{"formula": "NH4CoPO4·H2O", "sg": "Pnma", "xc": "r2SCAN+U+rVV10", "effective mass of electrons in the layer plane [m_0]": 22, "electron density-of-states effective mass [m_0]": 24, "effective density of states in the conduction band at 300 K [cm⁻³]": 2.9e+21, "separation between the lowest conduction band and the next one of the same spin [eV]": 0.00, "effective hole mass [m_0]": 3.1, "in-plane m_h* [m_0]": 2.1}
{"formula": "PuI2Br", "sg": "Immm", "xc": "r2SCAN+rVV10", "effective mass of electrons in the layer plane [m_0]": 4.0, "electron density-of-states effective mass [m_0]": 9.6, "effective density of states in the conduction band at 300 K [cm⁻³]": 7.4e+20, "separation between the lowest conduction band and the next one of the same spin [eV]": 0.00, "energy separation to the opposite-spin conduction band minimum [eV]": 1.70, "effective hole mass [m_0]": 4.9}
{"formula": "CeSbBr6", "sg": "C2/m", "xc": "r2SCAN+rVV10", "effective mass of electrons in the layer plane [m_0]": 2.7, "electron density-of-states effective mass [m_0]": 6.2, "effective density of states in the conduction band at 300 K [cm⁻³]": 3.9e+20, "separation between the lowest conduction band and the next one of the same spin [eV]": 0.07, "energy separation to the opposite-spin conduction band minimum [eV]": 0.59, "DOS effective mass m*_DOS (holes) [m_0]": 25}
{"formula": "EuCaI4", "sg": "P2/m", "xc": "r2SCAN+rVV10", "effective mass of electrons in the layer plane [m_0]": 0.55, "electron density-of-states effective mass [m_0]": 0.59, "effective density of states in the conduction band at 300 K [cm⁻³]": 1.1e+19, "separation between the lowest conduction band and the next one of the same spin [eV]": 0.06, "energy separation to the opposite-spin conduction band minimum [eV]": 0.30, "effective hole mass [m_0]": 27}
{"formula": "CsH2F", "sg": "Pmmn", "xc": "r2SCAN+rVV10", "effective mass of electrons in the layer plane [m_0]": 0.72, "electron density-of-states effective mass [m_0]": 1.4, "effective density of states in the conduction band at 300 K [cm⁻³]": 4e+19, "ΔE to next CB [eV]": 0.00, "effective hole mass [m_0]": 2.0, "in-plane m_h* [m_0]": 1.3}
{"formula": "C8H12CuN2O8S2", "sg": "P2_1/c", "xc": "r2SCAN+rVV10", "effective mass of electrons in the layer plane [m_0]": 29, "electron density-of-states effective mass [m_0]": 13, "effective density of states in the conduction band at 300 K [cm⁻³]": 1.1e+21, "separation between the lowest conduction band and the next one of the same spin [eV]": 0.00, "energy separation to the opposite-spin conduction band minimum [eV]": 1.12, "effective hole mass [m_0]": 7.6}
{"formula": "VKI4", "sg": "P-1", "xc": "r2SCAN+U+rVV10", "effective mass of electrons in the layer plane [m_0]": 9.3, "electron density-of-states effective mass [m_0]": 11, "effective density of states in the conduction band at 300 K [cm⁻³]": 8.8e+20, "separation between the lowest conduction band and the next one of the same spin [eV]": 0.83, "effective hole mass [m_0]": 1.2, "in-plane m_h* [m_0]": 0.90}
{"formula": "YSbBr6", "sg": "C2", "xc": "r2SCAN+rVV10", "effective mass of electrons in the layer plane [m_0]": 2.4, "electron density-of-states effective mass [m_0]": 3.5, "effective density of states in the conduction band at 300 K [cm⁻³]": 1.6e+20, "ΔE to next CB [eV]": 0.03, "effective hole mass [m_0]": 2.0, "in-plane m_h* [m_0]": 2.1}
{"formula": "C2H8CuMoN2O4", "sg": "P2_1/c", "xc": "r2SCAN+rVV10", "effective mass of electrons in the layer plane [m_0]": 19, "electron density-of-states effective mass [m_0]": 10, "effective density of states in the conduction band at 300 K [cm⁻³]": 8.2e+20, "separation between the lowest conduction band and the next one of the same spin [eV]": 0.00, "energy separation to the opposite-spin conduction band minimum [eV]": 1.51, "effective hole mass [m_0]": 38}